Compound & Space group & Functional & Remark & E$_{mix}$ (ref. Ba$_3$Sc$_4$O$_9$ and Sr$_3$Sc$_4$O$_9$, both R-3m) [meV atom⁻¹] \\
\hline
Ba$_2$O$_9$Sc$_4$Sr & R-3m, no. 166 & LDA & doubtful: the cell and its end members may not have kept one structure & 14.55 \\